Computed values

[CHGNet 0.3.0 (machine-learned potential)] γ-Nb4N3 (I4/mmm, tetragonal): cell volume V = 170.7 Å³, number of formula units Z = 2
[PET-MAD-S 1.6 (machine-learned potential)] WMoS6 (P4mm, tetragonal) (remark: doubtful: it relaxed to a cell whose proportions differ from the given one's by over 8%): cell volume V = 225.0 Å³, number of atoms in the cell = 8
[DFT-r2SCAN] HoAl3 (Pm-3m): cell volume V (Z = 1) = 75.08 Å³
[SevenNet-l3i5 (machine-learned potential)] PtNi (P-3m1, trigonal): cell volume V = 56.99 Å³, number of atoms in the cell = 4, volume per atom = 14.25 Å³
[DFT-r2SCAN] YPt2Sn (P63/mmc): cell volume V (Z = 2) = 161.6 Å³
[DFT-r2SCAN] K2MgHg7 (P4/mbm): cell volume V = 558.2 Å³, number of atoms in the cell = 20
[r2SCAN+D4] InGa3AlP5 (Cm, monoclinic): cell volume V = 421.9 Å³, number of formula units Z = 2
[PET-MAD-S 1.6 (machine-learned potential)] Nb2WGe6 (C222, orthorhombic): cell volume V = 283.2 Å³, number of formula units Z = 2
[rVV10] SnHgS2 (Pm): cell volume V (4 atoms) = 94.47 Å³
[DFT-r2SCAN] GaAlN2 (P2/m, monoclinic): cell volume V = 105.8 Å³, number of formula units Z = 3
[DFT-HSE06] CdZn4Se2Te3 (Cm, monoclinic): cell volume V = 554.6 Å³, number of atoms in the cell = 20
[r2SCAN+rVV10] Ni2Bi3 (R-3c, rhombohedral): cell volume V (hexagonal axes) = 655.5 Å³, number of atoms in the cell = 30, volume per atom = 21.85 Å³
[DFT-PBEsol] K5AuAs2 (P63/mmc): cell volume V = 536.3 Å³, number of atoms in the cell = 16, volume per atom = 33.52 Å³
[r2SCAN+rVV10] RbHgAs (P63/mmc, hexagonal): cell volume V (Z = 2) = 188.3 Å³
[PET-OMAD-S+D3(BJ) (machine-learned potential)] Ga3AlAs4 (R3m): cell volume V (hexagonal axes) = 529.6 Å³, number of formula units Z = 3, volume per atom = 22.07 Å³
[r2SCAN+D3(BJ)-ATM] C10H5ClO3 (P-1): cell volume V = 410.1 Å³, number of atoms in the cell = 38, volume per atom = 10.79 Å³